First-principles data

trigonal Ba6Ir2Au (P-31m) / r2SCAN / unscreened Drude ħω_p: 1.99 eV / minimum Drude plasma frequency over polarization directions: 1.81 eV / energy of the lowest-lying plasmon: 7.85 eV / quasi-static Q_LSPR (−ε1/ε2) at 633 nm: 0.01 / total solar absorptance of an opaque surface: 58 % / visible light transmittance of a 10 nm film: 45 %
cubic Ca6YSe8 (Fm-3m) / r²SCAN+rVV10 / unscreened Drude ħω_p: 1.49 eV / energy of the lowest-lying plasmon: 10.20 eV / total solar absorptance of an opaque surface: 82 % / visible light transmittance of a 10 nm film: 95 % / average interband ε₂ between 800 and 2500 nm: 3.7
CuTa4Te4Se4 (F-43m) / r2SCAN / unscreened Drude ħω_p: 1.76 eV / energy of the lowest-lying plasmon: 1.45 eV / transparency bandwidth above the plasmon resonance: 0.00 eV / total solar absorptance of an opaque surface: 65 % / visible light transmittance of a 10 nm film: 56 % / average interband ε₂ between 800 and 2500 nm: 15
orthorhombic manganese aluminum (Pnma) / r2SCAN / unscreened Drude ħω_p: 4.76 eV / minimum Drude plasma frequency over polarization directions: 3.94 eV / energy of the lowest-lying plasmon: 17.46 eV / quasi-static Q_LSPR (−ε1/ε2) at 633 nm: 0.02 / total solar absorptance of an opaque surface: 44 % / visible light transmittance of a 10 nm film: 28 %
Hf6AuGa (Pm-3) / r2SCAN / unscreened Drude ħω_p: 3.08 eV / energy of the lowest-lying plasmon: 16.32 eV / quasi-static Q_LSPR (−ε1/ε2) at 633 nm: 0.40 / total solar absorptance of an opaque surface: 35 % / visible light transmittance of a 10 nm film: 18 % / average interband ε₂ between 800 and 2500 nm: 51
Mg5Ni2Ga12 (Cmmm) / r2SCAN / unscreened Drude ħω_p: 4.40 eV / minimum Drude plasma frequency over polarization directions: 4.22 eV / energy of the lowest-lying plasmon: 13.94 eV / quasi-static Q_LSPR (−ε1/ε2) at 633 nm: 0.39 / total solar absorptance of an opaque surface: 28 % / visible light transmittance of a 10 nm film: 11 %
orthorhombic La2Au5Si3 (Ibam) / r2SCAN / unscreened Drude ħω_p: 3.52 eV / minimum Drude plasma frequency over polarization directions: 3.41 eV / energy of the lowest-lying plasmon: 12.71 eV / quasi-static Q_LSPR (−ε1/ε2) at 633 nm: 0.03 / total solar absorptance of an opaque surface: 41 % / visible light transmittance of a 10 nm film: 31 %
tetragonal FeNiIr4Ga2 (P4/mmm) / r2SCAN / unscreened Drude ħω_p: 4.51 eV / minimum Drude plasma frequency over polarization directions: 4.33 eV / energy of the lowest-lying plasmon: 20.46 eV / total solar absorptance of an opaque surface: 45 % / visible light transmittance of a 10 nm film: 16 % / bandwidth of hyperbolic dispersion: 0.00 eV
triclinic Ti4Ta2Nb2W (P-1) / r2SCAN / unscreened Drude ħω_p: 4.06 eV / minimum Drude plasma frequency over polarization directions: 3.81 eV / energy of the lowest-lying plasmon: 9.94 eV / quasi-static Q_LSPR (−ε1/ε2) at 633 nm: 0.30 / total solar absorptance of an opaque surface: 35 % / visible light transmittance of a 10 nm film: 29 %
CaAuIn3 (I4mm) / r2SCAN / unscreened Drude ħω_p: 5.41 eV / minimum Drude plasma frequency over polarization directions: 3.59 eV / energy of the lowest-lying plasmon: 10.93 eV / quasi-static Q_LSPR (−ε1/ε2) at 633 nm: 0.24 / total solar absorptance of an opaque surface: 36 % / visible light transmittance of a 10 nm film: 16 %
hexagonal Mg2PtIn (P6_3/mmc) / r2SCAN / unscreened Drude ħω_p: 5.59 eV / minimum Drude plasma frequency over polarization directions: 4.09 eV / energy of the lowest-lying plasmon: 13.34 eV / total solar absorptance of an opaque surface: 39 % / visible light transmittance of a 10 nm film: 25 % / bandwidth of hyperbolic dispersion: 0.13 eV
Ti2WAl (Fm-3m) / r2SCAN / unscreened Drude ħω_p: 3.58 eV / energy of the lowest-lying plasmon: 18.86 eV / total solar absorptance of an opaque surface: 41 % / visible light transmittance of a 10 nm film: 19 % / average interband ε₂ between 800 and 2500 nm: 37
hexagonal La3Ge5 (P-62c) / r2SCAN / unscreened Drude ħω_p: 2.49 eV / minimum Drude plasma frequency over polarization directions: 1.26 eV / energy of the lowest-lying plasmon: 13.77 eV / total solar absorptance of an opaque surface: 47 % / visible light transmittance of a 10 nm film: 23 % / bandwidth of hyperbolic dispersion: 0.00 eV
tetragonal Sr2Au3Ga4Sb (P-4m2) / r2SCAN / unscreened Drude ħω_p: 4.28 eV / minimum Drude plasma frequency over polarization directions: 2.65 eV / energy of the lowest-lying plasmon: 12.41 eV / quasi-static Q_LSPR (−ε1/ε2) at 633 nm: 0.34 / total solar absorptance of an opaque surface: 36 % / visible light transmittance of a 10 nm film: 28 %
Sc3NiAg (Fmmm) / r2SCAN / unscreened Drude ħω_p: 2.94 eV / minimum Drude plasma frequency over polarization directions: 2.26 eV / energy of the lowest-lying plasmon: 12.37 eV / quasi-static Q_LSPR (−ε1/ε2) at 633 nm: 0.35 / total solar absorptance of an opaque surface: 42 % / visible light transmittance of a 10 nm film: 39 %
trigonal ThNiSiH (P3m1) / r2SCAN / unscreened Drude ħω_p: 3.72 eV / minimum Drude plasma frequency over polarization directions: 3.14 eV / energy of the lowest-lying plasmon: 15.10 eV / total solar absorptance of an opaque surface: 51 % / visible light transmittance of a 10 nm film: 30 % / bandwidth of hyperbolic dispersion: 0.00 eV
monoclinic La4GeBiS2 (P2/m) / r²SCAN+rVV10 / unscreened Drude ħω_p: 3.04 eV / minimum Drude plasma frequency over polarization directions: 2.91 eV / energy of the lowest-lying plasmon: 11.45 eV / total solar absorptance of an opaque surface: 65 % / visible light transmittance of a 10 nm film: 48 % / bandwidth of hyperbolic dispersion: 0.00 eV
hexagonal ScRh6Ge4 (P-6m2) / r2SCAN / unscreened Drude ħω_p: 2.98 eV / minimum Drude plasma frequency over polarization directions: 2.68 eV / energy of the lowest-lying plasmon: 19.49 eV / total solar absorptance of an opaque surface: 44 % / visible light transmittance of a 10 nm film: 23 % / bandwidth of hyperbolic dispersion: 0.00 eV
trigonal BaSrPd2As2 (P-3m1) / r²SCAN+rVV10 / unscreened Drude ħω_p: 4.46 eV / minimum Drude plasma frequency over polarization directions: 1.02 eV / energy of the lowest-lying plasmon: 3.20 eV / transparency bandwidth above the plasmon resonance: 0.00 eV / total solar absorptance of an opaque surface: 50 % / visible light transmittance of a 10 nm film: 54 %
AgMnSeF2 (P4/mmm) / r2SCAN / unscreened Drude ħω_p: 4.33 eV / minimum Drude plasma frequency over polarization directions: 2.75 eV / energy of the lowest-lying plasmon: 2.17 eV / transparency bandwidth above the plasmon resonance: 0.92 eV / quasi-static Q_LSPR (−ε1/ε2) at 633 nm: 1.0 / total solar absorptance of an opaque surface: 49 %
tetragonal Pd12Cu3Sn (P4/mmm) / r2SCAN / unscreened Drude ħω_p: 4.68 eV / minimum Drude plasma frequency over polarization directions: 4.30 eV / quasi-static Q_LSPR (−ε1/ε2) at 633 nm: 0.66 / total solar absorptance of an opaque surface: 29 % / visible light transmittance of a 10 nm film: 25 % / bandwidth of hyperbolic dispersion: 0.00 eV
rhombohedral Ti5P2Te4 (R-3m) / r²SCAN+rVV10 / unscreened Drude ħω_p: 1.83 eV / minimum Drude plasma frequency over polarization directions: 1.04 eV / energy of the lowest-lying plasmon: 18.71 eV / total solar absorptance of an opaque surface: 47 % / visible light transmittance of a 10 nm film: 28 % / bandwidth of hyperbolic dispersion: 0.00 eV
tetragonal Ca2Ni3GaGe4 (P-4m2) / r2SCAN / unscreened Drude ħω_p: 4.89 eV / minimum Drude plasma frequency over polarization directions: 3.91 eV / energy of the lowest-lying plasmon: 15.18 eV / quasi-static Q_LSPR (−ε1/ε2) at 633 nm: 0.09 / total solar absorptance of an opaque surface: 41 % / visible light transmittance of a 10 nm film: 37 %
monoclinic Y4PdPt3 (Pm) / r2SCAN / unscreened Drude ħω_p: 3.73 eV / minimum Drude plasma frequency over polarization directions: 3.05 eV / energy of the lowest-lying plasmon: 12.30 eV / total solar absorptance of an opaque surface: 45 % / visible light transmittance of a 10 nm film: 33 % / bandwidth of hyperbolic dispersion: 0.00 eV
tetragonal NbAuZn (I4mm) / r2SCAN / unscreened Drude ħω_p: 5.30 eV / minimum Drude plasma frequency over polarization directions: 4.34 eV / energy of the lowest-lying plasmon: 14.04 eV / quasi-static Q_LSPR (−ε1/ε2) at 633 nm: 0.04 / total solar absorptance of an opaque surface: 40 % / visible light transmittance of a 10 nm film: 26 %
tetragonal Fe2Sc3B2N3 (I4/mmm) / r2SCAN / unscreened Drude ħω_p: 3.06 eV / minimum Drude plasma frequency over polarization directions: 2.27 eV / energy of the lowest-lying plasmon: 12.16 eV / total solar absorptance of an opaque surface: 57 % / visible light transmittance of a 10 nm film: 30 % / bandwidth of hyperbolic dispersion: 0.00 eV
rhombohedral Zr2Cu5Zn12 (R-3m) / r2SCAN / unscreened Drude ħω_p: 3.61 eV / minimum Drude plasma frequency over polarization directions: 3.43 eV / energy of the lowest-lying plasmon: 13.71 eV / quasi-static Q_LSPR (−ε1/ε2) at 633 nm: 0.43 / total solar absorptance of an opaque surface: 36 % / visible light transmittance of a 10 nm film: 31 %
monoclinic Mo2NiRh6 (C2/m) / r2SCAN / unscreened Drude ħω_p: 3.74 eV / minimum Drude plasma frequency over polarization directions: 3.58 eV / energy of the lowest-lying plasmon: 9.67 eV / quasi-static Q_LSPR (−ε1/ε2) at 633 nm: 0.26 / total solar absorptance of an opaque surface: 26 % / visible light transmittance of a 10 nm film: 7 %
Ni9Ge2S2 (I-4m2) / r2SCAN / unscreened Drude ħω_p: 2.72 eV / minimum Drude plasma frequency over polarization directions: 1.45 eV / energy of the lowest-lying plasmon: 19.45 eV / quasi-static Q_LSPR (−ε1/ε2) at 633 nm: 0.56 / total solar absorptance of an opaque surface: 36 % / visible light transmittance of a 10 nm film: 26 %
monoclinic La6MgRu2 (C2/m) / r2SCAN / unscreened Drude ħω_p: 2.25 eV / minimum Drude plasma frequency over polarization directions: 1.92 eV / energy of the lowest-lying plasmon: 12.01 eV / total solar absorptance of an opaque surface: 41 % / visible light transmittance of a 10 nm film: 21 % / bandwidth of hyperbolic dispersion: 0.00 eV
orthorhombic Na4P3 (Cmcm) / r2SCAN / unscreened Drude ħω_p: 1.98 eV / minimum Drude plasma frequency over polarization directions: 0.40 eV / energy of the lowest-lying plasmon: 1.52 eV / onset of interband transitions: 1.02 eV / transparency bandwidth above the plasmon resonance: 1.62 eV / total solar absorptance of an opaque surface: 73 %
rhombohedral Ta6Cr7 (R-3m) / r2SCAN / unscreened Drude ħω_p: 2.97 eV / minimum Drude plasma frequency over polarization directions: 2.42 eV / energy of the lowest-lying plasmon: 9.84 eV / total solar absorptance of an opaque surface: 38 % / visible light transmittance of a 10 nm film: 10 % / bandwidth of hyperbolic dispersion: 0.00 eV